Simulation summary

[r2SCAN meta-GGA] Mg2TiAl5 [I4/mmm]: magnitude of e²qQ/h at the Ti site = 15.0 MHz, Ti NQR frequency ν_NQR (highest line) = 3.21 MHz
[r2SCAN meta-GGA] C7H6Cl4N2O2 [Cc], at 8 GPa: theoretical minimum direct band gap = 2.928 eV
[GGA-PBEsol] Co3Ni3Al5Ge [Cmm2, #35], keeping the Co3Ru3Al5Ge lattice: DOS within ~0.4 eV of E_F = 0.516 states/eV per atom, spin polarization near the Fermi level = -1.87 %, maximum local spin moment = 0.614 Bohr magnetons
[r2SCAN meta-GGA] CoZnAs [P4/nmm, #129]: unscreened plasma energy of the conduction electrons = 3.31 eV, minimum Drude plasma frequency over polarization directions = 1.53 eV, lowest plasmon energy = 18.84 eV, solar-weighted absorptance of an optically thick sample = 55 %, light transmittance τ_v of a 10 nm layer = 34 %, width of the hyperbolic frequency range = 0.00 eV